Calculated properties

formula & symmetry & functional & result \\
\hline
tetragonal ScAu$_2$ & I4/mmm, no. 139 & r²SCAN & volume of the conventional unit cell 109.8 Å³; number of atoms in the cell 6 \\
rhombohedral Ir$_5$Cu$_2$Ni & R$\bar{3}$m, no. 166 & GGA-PBEsol & conventional cell volume (hexagonal axes, Z = 3) 314.8 Å³ \\
orthorhombic CO$_2$ & Pbcn, no. 60 & HSE06+D3 & unit-cell volume (Z = 4) 185.9 Å³; volume per atom 15.49 Å³ \\
tetragonal Nb$_2$CuAl & I4/mmm, no. 139 & BLYP & unit cell volume 132.7 Å³; number of formula units Z 2; volume per atom 16.59 Å³ \\
monoclinic Rb$_2$KPdCl$_5$F & Cm, no. 8 & r²SCAN & volume of the unit cell (20 atoms) 547.0 Å³ \\
LiSrIrH6 & F-43m & r²SCAN & conventional cell volume (Z = 4) 391.0 Å³ \\
Mg4Au3As & R-3m & r²SCAN & cell volume (hexagonal axes) 434.4 Å³; number of atoms in the cell 24; volume per atom 18.10 Å³ \\
trigonal SnGeSi & P3m1, no. 156 & r²SCAN & unit cell volume 154.4 Å³; number of formula units Z 2 \\
orthorhombic CaPb$_3$Te$_4$ & Cmmm, no. 65 & r²SCAN+rVV10 & cell volume 540.6 Å³; number of atoms in the cell 16 \\
CsCl-type ScCu & - & revPBE & cell volume V (Z = 1) 35.48 Å³ \\
monoclinic MgHf$_2$Ti$_3$N$_6$ & C2/m, no. 12 & r²SCAN & unit cell volume 247.4 Å³; number of atoms in the cell 24; volume per atom 10.31 Å³ \\
NaAgGaAlO4 & C2 & r²SCAN & volume of the conventional unit cell 616.8 Å³; number of atoms in the cell 48; volume per atom 12.85 Å³ \\
monoclinic MgAgGaTe$_3$ & Cm, no. 8 & GGA-PBEsol & cell volume V (12 atoms) 373.1 Å³; volume per atom 31.09 Å³ \\
rhombohedral Ba$_3$Sc$_4$O$_9$ & R$\bar{3}$m, no. 166 & SevenNet-l3i5 (machine-learned potential) & cell volume (hexagonal axes) 712.3 Å³; number of atoms in the cell 48 \\
orthorhombic Hf$_3$B$_4$ & Immm, no. 71 & r²SCAN & cell volume V 162.5 Å³; number of atoms in the cell 14 \\
tetragonal NpAs$_2$ & P4/nmm, no. 129 & r²SCAN+rVV10 & unit cell volume (6 atoms) 130.0 Å³; volume per atom 21.66 Å³ \\